{"formula": "Ta4GaC2As", "sg": "P-6m2", "xc": "MACE-MPA-0 (machine-learned potential)", "unit-cell volume (8 atoms) [Å³]": 114.4}
{"formula": "RbCu3SSe", "sg": "P3m1", "xc": "LDA", "volume of the unit cell [Å³]": 141.7, "number of formula units Z": 1, "volume per atom [Å³]": 23.62}
{"formula": "ditantalum pentoxide", "sg": "#65", "xc": "GGA-PBEsol", "unit-cell volume [Å³]": 193.5, "number of atoms in the cell": 14}
{"formula": "CdZr2N", "sg": "#63", "xc": "PET-OMat-S (machine-learned potential)", "unit cell volume [Å³]": 274.7, "number of atoms in the cell": 16, "volume per atom [Å³]": 17.17}
{"formula": "Ga3Al2InSb6", "sg": "Cm", "xc": "r²SCAN", "remark": "doubtful: the cells may differ in a second way, such as a distortion that only some of them made, so their differences needn't come from the stated change", "cell volume V (Z = 2) [Å³]": 582.4, "volume per atom [Å³]": 24.27}
{"formula": "Hf4ON", "sg": "#65", "xc": "SevenNet-0 (machine-learned potential)", "unit cell volume [Å³]": 187.6, "number of formula units Z": 2}
{"formula": "Zn2MgSe3", "sg": "#115", "xc": "BEEF-vdW", "conventional cell volume (Z = 2) [Å³]": 301.1}
{"formula": "Cr2YBa2F11", "sg": "#145", "xc": "r²SCAN+U", "unit cell volume [Å³]": 703.7, "number of formula units Z": 3, "volume per atom [Å³]": 14.66}
{"formula": "InRbBr3", "sg": "#44", "xc": "r²SCAN", "unit-cell volume (20 atoms) [Å³]": 829.3}
{"formula": "MoCs2OBr5", "sg": "#107", "xc": "r²SCAN", "unit-cell volume (18 atoms) [Å³]": 625.0}
{"formula": "Ba4SbAs", "sg": "#63", "xc": "r²SCAN+SOC", "unit cell volume [Å³]": 985.4, "number of formula units Z": 4, "volume per atom [Å³]": 41.06}
{"formula": "xenon", "sg": "#225", "xc": "r²SCAN+D3(BJ)", "unit cell volume [Å³]": 245.5, "number of atoms in the cell": 4}
{"formula": "monostrontium ruthenate", "sg": "#62", "xc": "GGA-PBE", "unit cell volume (20 atoms) [Å³]": 250.0}
{"formula": "In3HfN4", "sg": "#221", "xc": "MACE-MPA-0 (machine-learned potential)", "unit cell volume [Å³]": 103.3, "number of formula units Z": 1}
{"formula": "ZnAuTi6", "sg": "#200", "xc": "r²SCAN+rVV10", "cell volume V (8 atoms) [Å³]": 129.0}
{"formula": "IrCs2Br2F4", "sg": "#139", "xc": "r²SCAN+rVV10", "unit cell volume [Å³]": 424.8, "number of atoms in the cell": 18, "volume per atom [Å³]": 23.60}
{"formula": "Mn3ZnO4", "sg": "#121", "xc": "r²SCAN+U", "conventional cell volume [Å³]": 206.2, "number of formula units Z": 2}
{"formula": "Be3CuMnTi", "sg": "#186", "xc": "r²SCAN", "cell volume V [Å³]": 128.5, "number of atoms in the cell": 12}
{"formula": "Ni2Lu3B2N3", "sg": "#139", "xc": "r²SCAN", "volume of the conventional unit cell (Z = 2) [Å³]": 225.8, "volume per atom [Å³]": 11.29}
{"formula": "NiIr2Si6", "sg": "#139", "xc": "PET-OMat-S (machine-learned potential)", "unit cell volume [Å³]": 267.2, "number of formula units Z": 2}
{"formula": "NbZnAgO4", "sg": "#82", "xc": "PET-OMat-S+D3(BJ) (machine-learned potential)", "cell volume (Z = 2) [Å³]": 233.0, "volume per atom [Å³]": 16.64}
{"formula": "GeSi3", "sg": "#160", "xc": "PET-OMAD-S (machine-learned potential)", "conventional cell volume (hexagonal axes) [Å³]": 247.2, "number of formula units Z": 3}
{"formula": "SnGeSi6O16", "sg": "#12", "xc": "rigid-ion Morse (force field)", "unit cell volume [Å³]": 426.6, "number of formula units Z": 2}
{"formula": "KB3S5", "sg": "P1", "xc": "HSE", "unit-cell volume [Å³]": 192.6, "number of atoms in the cell": 9, "volume per atom [Å³]": 21.40}
{"formula": "AgZr2", "sg": "#139", "xc": "r²SCAN+D4", "volume of the unit cell (6 atoms) [Å³]": 127.0, "volume per atom [Å³]": 21.17}
{"formula": "TiCs2SiS5", "sg": "#2", "xc": "r²SCAN+rVV10", "unit-cell volume (18 atoms) [Å³]": 578.9, "volume per atom [Å³]": 32.16}
{"formula": "ZnRh3", "sg": "#47", "xc": "BEEF-vdW", "unit-cell volume [Å³]": 57.10, "number of formula units Z": 1}
{"formula": "NiCo2Ba6Ge3", "sg": "#8", "xc": "r²SCAN", "remark": "doubtful", "cell volume V [Å³]": 890.4, "number of atoms in the cell": 24}
{"formula": "CaSr2BaSe2S2", "sg": "#10", "xc": "AM05", "unit cell volume [Å³]": 232.4, "number of formula units Z": 1}
{"formula": "Zr2PbSrO6", "sg": "#121", "xc": "SevenNet-l3i5 (machine-learned potential)", "conventional cell volume [Å³]": 290.2, "number of atoms in the cell": 20}
{"formula": "ordered In0.25Ga0.75As0.75P0.25", "sg": "#6", "xc": "GGA-PBEsol", "cell volume V [Å³]": 186.3, "number of atoms in the cell": 8}
{"formula": "Bi2GaIn", "sg": "#156", "xc": "LDA", "unit cell volume [Å³]": 402.9, "number of formula units Z": 3}